{"compound": "PtIn6Ge2O9", "space_group": "Fm-3m", "system": "Cr on Pt's site, in the growth that favours it most", "method": "r2SCAN with HSE06 band edges", "ΔE_f(q = +1) with the Fermi energy at the VBM [eV]": 3.42, "ΔE_f(q = 0) with the Fermi energy at the VBM [eV]": 4.12, "ΔE_f(q = -1) with the Fermi energy at the VBM [eV]": 5.01, "ΔE_f(q = -2) with the Fermi energy at the VBM [eV]": 8.10}